formula, symmetry, theory, result
Fe4Rh15Ir, P4/mmm, r2SCAN, unit cell volume 271.0 Å³; number of atoms in the cell 20
tetragonal CuZn2GaTe4, No. 121, HSE06+D3, volume of the unit cell 430.2 Å³; number of formula units Z 2
monoclinic BaSrScSbO6, No. 8, GAM, unit cell volume 278.9 Å³; number of formula units Z 2
hexagonal Al2TeSe, No. 186, r2SCAN+D3(BJ), conventional cell volume (8 atoms) 224.1 Å³